rubidium lanthanum tin sulfide RbLaSnS4 [P2_1/m]
functional: r2SCAN+rVV10
rubidium 4p occupation number per atom: 6.0
centre of gravity of the occupied Rb 4p states with respect to the top of the valence band: -10.11 eV
lanthanum 5d occupation number per atom: 1.7
lanthanum 4f occupation number per atom: 0.2
centre of gravity of the occupied La 4f states with respect to the top of the valence band: -1.29 eV
tin 5s occupation number per atom: 1.1

Y3Mg3PdAg2 intermetallic [P-62m]
functional: r²SCAN
yttrium 4d occupation number per atom: 2.2
DOS-weighted average of E − E_F over occupied Y 4d states: -1.65 eV
palladium 4d occupation number per atom: 9.5
DOS-weighted average of E − E_F over occupied Pd 4d states: -3.29 eV
silver 4d occupation number per atom: 9.7
DOS-weighted average of E − E_F over occupied Ag 4d states: -5.41 eV

tantalum platinum sulfide Ta2PtS5 [Cmcm]
functional: r2SCAN+rVV10
platinum 5d occupation number per atom: 8.6
DOS-weighted average of E − E_F over occupied Pt 5d states: -4.26 eV
tantalum 5d occupation number per atom: 3.7
sulfur 3p occupation number per atom: 4.4
DOS-weighted average of E − E_F over occupied S 3p states: -3.93 eV

nickel rhodium germanide NiRhGe2 [Pmn2_1]
functional: r²SCAN
germanium 4p occupation number per atom: 2.7
DOS-weighted average of E − E_F over occupied Ge 4p states: -3.90 eV

thallium palladium fluoride TlPd2F5 [Imma]
functional: r²SCAN
fluorine 2p occupation number per atom: 5.6
centre of gravity of the occupied F 2p states with respect to the top of the valence band: -5.08 eV

Ti8Ta2Nb [C2/m]
functional: r²SCAN
titanium 3d occupation number per atom: 2.9
DOS-weighted average of E − E_F over occupied Ti 3d states: -1.23 eV
tantalum 5d occupation number per atom: 4.2
DOS-weighted average of E − E_F over occupied Ta 5d states: -1.51 eV
niobium 4d occupation number per atom: 4.5
DOS-weighted average of E − E_F over occupied Nb 4d states: -1.59 eV

chromium antimonide Cr5Sb4 [I4/m]
functional: r²SCAN
chromium 3d occupation number per atom: 5.0
DOS-weighted average of E − E_F over occupied Cr 3d states: -1.95 eV
antimony 5s occupation number per atom: 1.7
DOS-weighted average of E − E_F over occupied Sb 5s states: -9.25 eV
antimony 5p occupation number per atom: 3.6
DOS-weighted average of E − E_F over occupied Sb 5p states: -2.80 eV

francium palladium bromide Fr2PdBr6 [Fm-3m]
functional: r2SCAN+rVV10
palladium 4d occupation number per atom: 8.5
centre of gravity of the occupied Pd 4d states with respect to the top of the valence band: -3.40 eV
bromine 4p occupation number per atom: 5.4
centre of gravity of the occupied Br 4p states with respect to the top of the valence band: -1.32 eV

MnFeCoGa intermetallic [Pmmm]
functional: r²SCAN
gallium 4s occupation number per atom: 1.3
DOS-weighted average of E − E_F over occupied Ga 4s states: -7.62 eV
gallium 4p occupation number per atom: 2.7
DOS-weighted average of E − E_F over occupied Ga 4p states: -3.99 eV

Tl4TeSe4 [C2/m]
functional: r2SCAN+rVV10
selenium 4p occupation number per atom: 4.5
DOS-weighted average of E − E_F over occupied Se 4p states: -2.57 eV

cesium gold zirconium telluride Cs2Au2ZrTe4 [C222]
functional: r2SCAN+rVV10
cesium 5p occupation number per atom: 6.0
centre of gravity of the occupied Cs 5p states with respect to the top of the valence band: -8.83 eV
gold 5d occupation number per atom: 9.8
centre of gravity of the occupied Au 5d states with respect to the top of the valence band: -3.80 eV
zirconium 4d occupation number per atom: 3.0
centre of gravity of the occupied Zr 4d states with respect to the top of the valence band: -2.12 eV

tantalum niobium gallium boride TaNbGaB [P-3m1]
functional: r²SCAN
tantalum 5d occupation number per atom: 3.9
DOS-weighted average of E − E_F over occupied Ta 5d states: -2.81 eV
niobium 4d occupation number per atom: 4.1
DOS-weighted average of E − E_F over occupied Nb 4d states: -2.54 eV
gallium 4s occupation number per atom: 1.2
DOS-weighted average of E − E_F over occupied Ga 4s states: -6.16 eV